Task: estimate the r2SCAN+U+rVV10 result for Bi3Mn4O15N (P312, no. 149).
Answer: mean Bi Bader volume 18.8 Å^3, mean Mn Bader volume 6.5 Å^3, mean N Bader volume 5.5 Å^3 and mean O Bader volume 12.7 Å^3

Task: estimate the r2SCAN+rVV10 result for C8H16Cu4I4S4 (P4/n, no. 85).
Answer: mean Cu Bader volume 13.7 Å^3, mean C Bader volume 8.7 Å^3, mean H Bader volume 6.1 Å^3, mean S Bader volume 21.9 Å^3 and mean I Bader volume 45.6 Å^3

Q: What does r2SCAN+rVV10 give for Fe4Cs7S8 (Cc, no. 9)?
A: The mean Cs Bader volume is 37.9 Å^3, the mean Fe Bader volume is 11.5 Å^3 and the mean S Bader volume is 34.7 Å^3.

Q: What does DFT (r2SCAN) give for Pd5Ca4P5 (Cmcm, no. 63)?
A: The mean Ca Bader volume is 13.2 Å^3, the mean Pd Bader volume is 20.7 Å^3 and the mean P Bader volume is 20.9 Å^3.

Task: estimate the DFT (r2SCAN) result for ZrY2 (I4/mmm, no. 139).
Answer: mean Y Bader volume 25.6 Å^3 and mean Zr Bader volume 38.2 Å^3

Q: What does DFT (r2SCAN) give for NbMnAl2 (P4/mmm)?
A: The mean Nb Bader volume is 17.9 Å^3, the mean Mn Bader volume is 15.8 Å^3 and the mean Al Bader volume is 13.8 Å^3.

Q: What does DFT (r2SCAN) give for PbGe4Se5 (C2/m)?
A: The mean Pb Bader volume is 24.6 Å^3, the mean Ge Bader volume is 18.6 Å^3 and the mean Se Bader volume is 27.7 Å^3.

Q: What does r2SCAN+U give for YCe2K3O6 (C2/m, no. 12)?
A: The mean K Bader volume is 19.4 Å^3, the mean Ce Bader volume is 18.4 Å^3, the mean Y Bader volume is 13.0 Å^3 and the mean O Bader volume is 16.7 Å^3.

Task: estimate the DFT (r2SCAN) result for ZnF3 (Pm-3m, no. 221).
Answer: mean Zn Bader volume 7.0 Å^3 and mean F Bader volume 14.5 Å^3

Q: What does DFT (r2SCAN) give for TiV6Ga (Amm2)?
A: The mean Ti Bader volume is 11.4 Å^3, the mean V Bader volume is 13.8 Å^3 and the mean Ga Bader volume is 18.6 Å^3.

Task: estimate the r2SCAN+U result for FePbLi4O6 (C2, no. 5).
Answer: mean Li Bader volume 3.1 Å^3, mean Pb Bader volume 13.3 Å^3, mean Fe Bader volume 6.9 Å^3 and mean O Bader volume 14.1 Å^3

Task: estimate the r2SCAN+rVV10 result for CrSeS (P-6m2, no. 187).
Answer: mean Cr Bader volume 9.5 Å^3, mean Se Bader volume 24.1 Å^3 and mean S Bader volume 22.3 Å^3